Simulation summary

We ran r²SCAN+rVV10 on a rhombohedral calcium hexafluoroplatinate (01-12)/orthorhombic magnesium germanium nitride (010) stack and found that its work of separation W_sep is 1.06 J m-2, its shortest distance across the interface is 2.08 Å and its dipole-induced potential shift at the interface is 0.83 eV. We ran r²SCAN+rVV10 on PBr7 [Pnma] and found that its mean Bader charge on phosphorus atoms is 1.19 e and its mean Bader charge on bromine atoms is -0.17 e. When Pd4Mg4LiGeSb3 [R3m] (pair: Ge Sb) is calculated with PET-MAD, in a cluster expansion on structures that the potential relaxed and DFT didn't, the proportion of antisites at 1000 K predicted by a cluster expansion of machine learning interatomic potential energies is 75 % and the ordering energy from an MLIP-based cluster expansion is 1 meV atom⁻¹. When C12H18N4 [P21/c] is calculated with r²SCAN+rVV10, the C 2p PDOS per atom integrated over occupied states is 2.9, the C 2p-band center vs. VBM (occupied states) is -5.57 eV, the H 1s PDOS per atom integrated over occupied states is 0.6, the H 1s-band center vs. VBM (occupied states) is -6.18 eV, the N 2p PDOS per atom integrated over occupied states is 2.9 and the N 2p-band center vs. VBM (occupied states) is -5.12 eV. When a CsCl-type LiTl(100)/tetragonal tungsten disilicide (001) stack, fit 2 is calculated with r²SCAN+rVV10, the work of separation W_sep is 1.80 J m-2, the shortest distance across the interface is 2.43 Å and the Φ(LiTl) − Φ(WSi2) is -1.67 eV. We ran r²SCAN with HSE06 band edges on Ho on Cd's site in MgCd2ZnO4 [Imma] (site 4d at 0.25 0.25 0.75) (remark: further charges may be stable; 4f levels left out) and found that its ε(+1/0) − Ev is 1.92 eV and its Ec − ε(+1/0) is 0.01 eV. We ran r²SCAN on Y3PtGa3Si2 [P-62m] and found that its volume-normalised absorption cross-section of a small spherical particle in water over 400–700 nm is 9.9 μm²/μm³ and its volume-normalised absorption cross-section of a small spherical particle in water over 700–1350 nm is 4.3 μm²/μm³. When Nb2MoO8 [P1] is calculated with SevenNet-l3i5 (machine-learned potential), the lowest zone-center optical phonon frequency (negative if imaginary) is 53.11 cm^-1. When WSi2 on Si(001), with segregated Sb is calculated with r²SCAN with HSE06 band edges (remark: this method failed its lab check), the n-SBH is 0.44 eV and the p-SBH is 0.68 eV. We ran r²SCAN on BaY2Si6 [P6/mmm] and found that its color coordinate L* is 86, its CIELAB red-green coordinate a* is 0.00, its CIELAB yellow-blue coordinate b* is 7 and its C* is 7. When Sr2AsBr [R-3m] ((0001) biaxial strain, ε∥ = +3.6%, ε⊥ = 0) is calculated with GGA-PBEsol (remark: doubtful), the average high-frequency dielectric constant is 5.814 and the directionally averaged long-wavelength refractive index is 2.411. When IrSbS [Pca21] is calculated with r²SCAN with spin–orbit coupling (remark: The undoped crystal's own electrons and holes change the coefficient by 10 μV/K or more up to 10¹⁸ per cm³ at 900 K, and the second set's often at heavier doping and lower temperature too. Those values hang on the gap, and on giving electrons and holes the same relaxation time. r2SCAN usually makes a gap too narrow. HSE06 gives these bands a gap of 1.79 eV), the intrinsic a-axis conductivity normalised by the relaxation time τ at 900 K is 0.0038 ×10¹⁸ per Ω m s, the b-axis electrical conductivity per relaxation time σ/τ of the undoped material at 900 K is 0.0040 ×10¹⁸ per Ω m s and the intrinsic σ/τ along c at 900 K is 0.0038 ×10¹⁸ per Ω m s. We ran r²SCAN on double perovskite IrFeCa2O6 and found that its mass density is 6.23 g cm⁻³, its energy relative to the most stable decomposition products is 6 meV atom⁻¹ and its cohesive energy per atom is 5.39 eV atom⁻¹. We ran optPBE-vdW on a nanosheet of ReMoS3Se [Cm] (layer count 1) (remark: doubtful) and found that its work function φ is 4.38 eV. We ran r²SCAN+rVV10 on C26H24N2O6 [P-1] and found that its elastic modulus c44 is 5.0 GPa, its elastic modulus c55 is 2.6 GPa, its elastic modulus c66 is 7.5 GPa, its elastic modulus c14 is 0.3 GPa, its elastic modulus c15 is 0.5 GPa and its elastic modulus c16 is -1.4 GPa. When tantalum disilicide (11−21) with a ruthenium(0001) overlayer is calculated with r²SCAN+rVV10 (remark: this method failed its lab check), the work of separation W_sep is 5.23 J m-2, the work of adhesion (capped at twice the metal surface energy) is 5.23 J m-2 and the contact angle is 52 °. When the PbTl2GeS4 (100) surface [P21/c] (Tl termination above S, from the bulk band edges) is calculated with r²SCAN+rVV10, the conduction band minimum below the vacuum level is 3.10 eV. We ran HSE06 with spin–orbit coupling on CuIn5Se4S4 [P-42m] and found that its intrinsic conductivity normalised by the relaxation time τ at 900 K is 0.0029 ×10¹⁸ per Ω m s. We ran r²SCAN on TiScN2 [P4/mmm] and found that its formation energy is -2.03 eV atom⁻¹. We ran r²SCAN on V3Ba5O12F [P63/m] and found that its shear modulus is 28.0 GPa, its Young's modulus E is 73.6 GPa, its negative ratio of transverse to axial strain is 0.31, its mass density is 4.69 g cm⁻³, its inverse volume compressibility is 65.6 GPa and its universal elastic anisotropy (AU) is 0.06. We ran r²SCAN+rVV10 on Ga3AsTe2Se [Cm] and found that its mean Bader basin volume V_Bader of Ga is 16.9 Å3, its mean Bader basin volume V_Bader of As is 29.0 Å3, its mean Bader basin volume V_Bader of Te is 37.8 Å3 and its mean Bader basin volume V_Bader of Se is 34.5 Å3. When a nanosheet of YTeCl is calculated with LDA (remark: doubtful), the conduction band minimum below the vacuum level is 4.61 eV. We ran HSEsol+SOC on Pb3O4 [Pbam] and found that its computed energy band gap is 1.92 eV. Experiment gives Pb3O4 (red lead, P42/mbc) a band gap of 2.25 eV. When YIr on H-terminated diamond(111) is calculated with r²SCAN, the energy per unit interface area is -0.06 J m-2. We ran HSE on NiGe2F6 [C2/m] and found that its net spin moment is 0.22 μB/atom. When RhTi [Cmmm] is calculated with HSE (remark: doubtful: it includes the strain energy of another functional's geometry), the formation energy is -0.94 eV atom⁻¹. In experiments on RhTi (phase not stated), the formation enthalpy is -143 kJ/mol (calorimetry at 1400 K, high-temperature mixing calorimetry). When MnFePtNi [Pmmm] is calculated with PET-OMat-S (machine-learned potential), the lowest zone-center optical phonon frequency (negative if imaginary) is 130.0 cm^-1. We ran r²SCAN+U on NiMg2O3 [C2/m] and found that its formation energy is -2.45 eV atom⁻¹. We ran r²SCAN on Tc3Ta5 [P4/mmm] and found that its density of states at the Fermi energy is 0.29 per eV per atom. We ran HSE on Pt6Y2B [Fm-3m] (remark: without LO-TO splitting) and found that its ω_max(Γ) is 526 cm^-1. We ran r²SCAN with HSE06 band edges on Ca5Ag3 in contact with silicon(111) (remark: this method failed its lab check) and found that its n-SBH is 0.44 eV and its p-SBH is 0.68 eV. We ran PET-MAD-S 1.6 (machine-learned potential) on Sn2SSe3 [P-3m1] (remark: doubtful: it includes the strain energy of another functional's geometry) and found that its formation energy is -0.43 eV atom⁻¹.